With r²SCAN, we obtain for AgK3F6 in P21/c, no. 14 a cell volume V of 348.4 Å³ and a number of formula units Z of 2.
With GGA-PBEsol, we obtain for hexagonal FeGe a cell volume V (Z = 3) of 82.72 Å³.
Calculations on Ti2AgLaO6 in R32, no. 155 with r²SCAN yield a cell volume V (hexagonal axes, 30 atoms) of 349.8 Å³ and a volume per atom of 11.66 Å³.
Calculations on Zr35Te in P-6m2, no. 187 with r²SCAN yield a cell volume V (36 atoms) of 841.3 Å³ and a volume per atom of 23.37 Å³.
With r²SCAN, we obtain for Cd2SiGePSbAs2 in P1, no. 1 a cell volume V (8 atoms) of 202.5 Å³.
Calculations on KSmO2 in I41/amd with r2SCAN+rVV10 yield a cell volume V (16 atoms) of 261.0 Å³ and a volume per atom of 16.31 Å³.
With r²SCAN, we obtain for Hg2IrCa5 in Fmmm, no. 69 a cell volume V of 1839 Å³ and a number of formula units Z of 8.
With vdW-DF2, we obtain for Ti4CO in P2/m, no. 10 a cell volume V of 79.60 Å³ and a number of atoms in the cell of 6.
With r2SCAN+D3(BJ), we obtain for WTa3Se8 in Cm, no. 8 a cell volume V (24 atoms) of 519.6 Å³.
Calculations on hexagonal close-packed Rh with GFN1-xTB (tight binding) yield a cell volume V (2 atoms) of 28.80 Å³.
With r2SCAN+rVV10, we obtain for CrAt3 in R-3, no. 148 a cell volume V (hexagonal axes, Z = 6) of 890.9 Å³ and a volume per atom of 37.12 Å³.
Calculations on GeSi2O6 in C2, no. 5 with GGA-PBEsol yield a cell volume V of 235.5 Å³ and a number of atoms in the cell of 18.
With r2SCAN+rVV10, we obtain for CuAgAsP3 in P-1 a cell volume V (12 atoms) of 214.3 Å³.
With BEEF-vdW, we obtain for PtSnZr2Se8 in P3m1, no. 156 a cell volume V (Z = 1) of 330.1 Å³.
With SevenNet-l3i5 (machine-learned potential), we obtain for PtCa2N2 in I4/mmm, no. 139 a cell volume V (10 atoms) of 165.8 Å³.
With r²SCAN, we obtain for Zn2Cu4Sc in I4/mmm, no. 139 a cell volume V of 190.4 Å³, a number of formula units Z of 2 and a volume per atom of 13.60 Å³.
With r2SCAN+rVV10, we obtain for Hg2InSe3I in P1 a cell volume V of 430.1 Å³ and a number of atoms in the cell of 14.
With r2SCAN+rVV10, we obtain for Ba2TeBr2F in Ibam, no. 72 a cell volume V of 781.4 Å³, a number of atoms in the cell of 24 and a volume per atom of 32.56 Å³.
With r2SCAN+rVV10, we obtain for LiAlSiSe4 in I-4 a cell volume V of 331.5 Å³ and a number of atoms in the cell of 14.
Calculations on Sn3Zr2Se10 in C2/m, no. 12 with PBE+D3(BJ) yield a cell volume V (30 atoms) of 757.1 Å³ and a volume per atom of 25.24 Å³.
Calculations on GaB3As4 in R3m, no. 160 with PET-OMat-S (machine-learned potential) yield a cell volume V (hexagonal axes) of 386.5 Å³ and a number of atoms in the cell of 24.
Calculations on Zr2SnCGe2 in P3m1, no. 156 with r2SCAN+rVV10 yield a cell volume V (Z = 1) of 129.9 Å³.
With GGA-PBE, we obtain for Al2PAs in P-4m2, no. 115 a cell volume V of 88.60 Å³ and a number of formula units Z of 1.
With r2SCAN+rVV10, we obtain for ZnMg3Te4 in Pmn21, no. 31 a cell volume V of 513.3 Å³ and a number of formula units Z of 2.
With r²SCAN, we obtain for BaNH in R3m, no. 160 a cell volume V (hexagonal axes) of 156.1 Å³ and a number of formula units Z of 3.
Calculations on WPtPd in Imm2 with EAM (force field) yield a cell volume V (Z = 2) of 96.41 Å³ and a volume per atom of 16.07 Å³.
Calculations on ZnZr2Sc3 in P4/mmm, no. 123 with r²SCAN yield a cell volume V of 132.2 Å³ and a number of atoms in the cell of 6.
Calculations on Al2SbBi in P-4m2 with r2SCAN+SOC yield a cell volume V (Z = 1) of 123.1 Å³.
Calculations on BaGeS3 in P21/c, no. 14 with r2SCAN+rVV10 yield a cell volume V of 525.4 Å³ and a number of formula units Z of 4.
Calculations on PdIrGe4 in P4/mmm, no. 123 with HSE yield a cell volume V (Z = 1) of 104.6 Å³.
Calculations on ScGaRb2O4 in P2/m, no. 10 with MACE-MPA-0 (machine-learned potential) yield a cell volume V of 115.9 Å³ and a number of formula units Z of 1.
Calculations on Ti2TaC3 in P-3m1 with LDA yield a cell volume V of 60.64 Å³ and a number of formula units Z of 1.